Calculated properties

hybrid DFT (HSE06) run on RuLu2O5 (C2/m) finished: highest magnetic moment on any atom = 0.86 μB, spontaneous magnetization = 0.00 T
HSE06+SOC run on PdNi3TiZrHfAs4 (Pm) finished: intrinsic carrier concentration at room temperature = 1.4e+20 cm⁻³, intrinsic carrier concentration at 600 K = 2.1e+20 cm⁻³, intrinsic carrier concentration at 900 K = 3.3e+20 cm⁻³